Simulation summary

| compound | method | remark | lattice vibrational entropy at room temperature [k_B per atom] | ZPVE [meV atom⁻¹] |
|---|---|---|---|---|
| amorphous Si79Ti21 oxide | r²SCAN+rVV10 | a learned potential made the glass; the cells have voids | 1.82 | 98.8 |
| a-Si0.27C0.73:H (26 at.% H, 1.998 g/cm3) | r²SCAN+rVV10 | a learned potential made the glass | 0.997 | 171 |
| Co–Fe–B amorphous alloy (57 at.% Co, 28 at.% Fe and 15 at.% B) | r2SCAN | a learned potential made the glass | 3.16 | 45.6 |
| amorphous La59Hf31Pb5Te5 oxide | r²SCAN+rVV10 | a learned potential made the glass | 3.01 | 54.4 |